Computed values

Task: estimate the r2SCAN+rVV10 shifted to the HSE06 gap result for Zr2ICl5 [Amm2].
Answer: refractive index at 589 nm for light polarized along a 0.68, refractive index nb at 589 nm 1.94 and refractive index along the c axis at 589 nm 2.07

Task: estimate the r2SCAN shifted to the HSE06 gap result for CdPdPt2O6 [Cmmm].
Answer: refractive index at 589 nm for light polarized along a 2.97, refractive index nb at 589 nm 3.02 and refractive index along the c axis at 589 nm 3.21

Task: estimate the r2SCAN+rVV10 shifted to the HSE06 gap result for Ag2PtF6 [R-3].
Answer: RI at 589 nm (polarization ⊥ c) 1.86 and refractive index along the c axis at 589 nm 1.75

Task: estimate the r2SCAN shifted to the HSE06 gap result for Y3Si6N11 [P4bm].
Answer: RI at 589 nm (polarization ⊥ c) 2.20 and refractive index along the c axis at 589 nm 2.16

Task: estimate the r2SCAN+rVV10 shifted to the HSE06 gap result for Tl2Sn2S5 [C2/c].
Answer: n(589 nm) at 8° from the a axis 2.84, refractive index nb at 589 nm 2.93 and refractive index (589 nm, nearly ⊥ ab plane) 3.13

Task: estimate the r2SCAN shifted to the HSE06 gap result for MgZrSe2 [P63/mmc].
Answer: RI at 589 nm (polarization ⊥ c) 3.46 and refractive index along the c axis at 589 nm 3.09

Q: What does r2SCAN shifted to the HSE06 gap give for ThTeO5 [C2/c]?
A: The refractive index nb at 589 nm is 1.91, the refractive index along the c axis at 589 nm is 1.91 and the refractive index at 589 nm normal to the bc plane is 2.00.

Task: estimate the r2SCAN+rVV10 shifted to the HSE06 gap result for CsNaMg2As2 [P4mm].
Answer: RI at 589 nm (polarization ⊥ c) 2.94 and refractive index along the c axis at 589 nm 3.23

Q: What does r2SCAN shifted to the HSE06 gap give for K3GeO3(NH2) [P-1]?
A: The n(589 nm) at 33° from the a axis is 1.64, the RI at 589 nm (vibration direction 18° from b) is 1.64 and the index of refraction at 589 nm for light polarized 32° from the c-axis is 1.65.

Q: What does r2SCAN shifted to the HSE06 gap give for Sr2BN2H [Pnma]?
A: The refractive index at 589 nm for light polarized along a is 2.00, the refractive index nb at 589 nm is 1.89 and the refractive index along the c axis at 589 nm is 2.07.

Task: estimate the r2SCAN+rVV10 shifted to the HSE06 gap result for Fr2PuO5 [P4/mmm].
Answer: RI at 589 nm (polarization ⊥ c) 1.99 and refractive index along the c axis at 589 nm 2.12

Task: estimate the r2SCAN+U+rVV10 shifted to the HSE06 gap result for Na3VCl6 [C2].
Answer: refractive index at 589 nm normal to the ab plane 1.71, refractive index at 589 nm for light polarized along a 1.72 and refractive index nb at 589 nm 1.72

Q: What does r2SCAN shifted to the HSE06 gap give for YAuSe2 [P-421m]?
A: The RI at 589 nm (polarization ⊥ c) is 3.53 and the refractive index along the c axis at 589 nm is 3.35.

Task: estimate the r2SCAN shifted to the HSE06 gap result for Rb2SiTe3O12 [R-3m].
Answer: RI at 589 nm (polarization ⊥ c) 1.85 and refractive index along the c axis at 589 nm 1.92

Q: What does r2SCAN+rVV10 shifted to the HSE06 gap give for FrTlI2 [R-3m]?
A: The RI at 589 nm (polarization ⊥ c) is 2.08 and the refractive index along the c axis at 589 nm is 2.05.

Q: What does r2SCAN+rVV10 shifted to the HSE06 gap give for NaTl2In3Cl6 [C2/m]?
A: The n(589 nm) at 46° from the a axis is 2.32, the index of refraction at 589 nm for light polarized 33° from the c-axis is 2.40 and the refractive index nb at 589 nm is 2.84.

Task: estimate the r2SCAN+rVV10 shifted to the HSE06 gap result for CsSrBi [P4/nmm].
Answer: RI at 589 nm (polarization ⊥ c) 3.26 and refractive index along the c axis at 589 nm 3.66

Q: What does r2SCAN+U shifted to the HSE06 gap give for α-NaVO(PO4)?
A: The refractive index nearly perpendicular to (100) at a wavelength of 589 nm is 1.80, the refractive index nb at 589 nm is 1.83 and the index of refraction at 589 nm for light polarized 4° from the c-axis is 2.09.

Task: estimate the r2SCAN shifted to the HSE06 gap result for Li2AgHgF8 [P-1].
Answer: index of refraction at 589 nm for light polarized 49° from the c-axis 1.51, index of refraction at 589 nm for light polarized 41° from the c-axis 2.12 and RI at 589 nm (vibration direction 46° from b) 4.06

Task: estimate the r2SCAN shifted to the HSE06 gap result for NaYbAs2O7 [C2].
Answer: n(589 nm) at 20° from the a axis 1.60, index of refraction at 589 nm for light polarized 32° from the c-axis 1.62 and refractive index nb at 589 nm 1.63

Q: What does r2SCAN shifted to the HSE06 gap give for Ca2Ru2O7 [Ima2]?
A: The refractive index at 589 nm for light polarized along a is 3.58, the refractive index nb at 589 nm is 3.26 and the refractive index along the c axis at 589 nm is 3.46.

Task: estimate the r2SCAN shifted to the HSE06 gap result for GaTaO4 [Pnc2].
Answer: refractive index at 589 nm for light polarized along a 2.19, refractive index nb at 589 nm 2.18 and refractive index along the c axis at 589 nm 2.07

Q: What does r2SCAN+rVV10 shifted to the HSE06 gap give for C7H4Ag2O6S [P-1]?
A: The RI at 589 nm (vibration direction 21° from b) is 1.68, the n(589 nm) at 23° from the a axis is 1.96 and the index of refraction at 589 nm for light polarized 36° from the c-axis is 2.08.

Task: estimate the r2SCAN shifted to the HSE06 gap result for SrBiO2(NO3) [Cm].
Answer: index of refraction at 589 nm for light polarized 12° from the c-axis 1.91, refractive index nb at 589 nm 1.94 and n(589 nm) at 11° from the a axis 1.95

Q: What does r2SCAN shifted to the HSE06 gap give for Li2PbTeO6 [Pnn2]?
A: The refractive index at 589 nm for light polarized along a is 1.98, the refractive index nb at 589 nm is 2.07 and the refractive index along the c axis at 589 nm is 2.03.

Task: estimate the r2SCAN+rVV10 shifted to the HSE06 gap result for KSrPrBr6 [P-31c].
Answer: RI at 589 nm (polarization ⊥ c) 1.77 and refractive index along the c axis at 589 nm 1.75

Q: What does r2SCAN+U shifted to the HSE06 gap give for MgCrF6 [P312]?
A: The RI at 589 nm (polarization ⊥ c) is 1.64 and the refractive index along the c axis at 589 nm is 1.65.

Task: estimate the r2SCAN+rVV10 shifted to the HSE06 gap result for K2NaTaTe4 [I-42m].
Answer: RI at 589 nm (polarization ⊥ c) 3.03 and refractive index along the c axis at 589 nm 3.10

Q: What does r2SCAN shifted to the HSE06 gap give for Y4N2S3 [C2/m]?
A: The refractive index at 589 nm normal to the ab plane is 2.48, the refractive index at 589 nm for light polarized along a is 2.51 and the refractive index nb at 589 nm is 2.52.

Task: estimate the r2SCAN+rVV10 shifted to the HSE06 gap result for Rb2SiTe3 [C2/m].
Answer: refractive index nb at 589 nm 2.30, n(589 nm) at 20° from the a axis 2.47 and index of refraction at 589 nm for light polarized 14° from the c-axis 2.51

Q: What does r2SCAN+rVV10 shifted to the HSE06 gap give for K2ThI6 [P-31m]?
A: The RI at 589 nm (polarization ⊥ c) is 1.93 and the refractive index along the c axis at 589 nm is 1.94.

Q: What does r2SCAN shifted to the HSE06 gap give for TlBa2PrCu2O7 [P4/mmm]?
A: The RI at 589 nm (polarization ⊥ c) is 2.74 and the refractive index along the c axis at 589 nm is 2.35.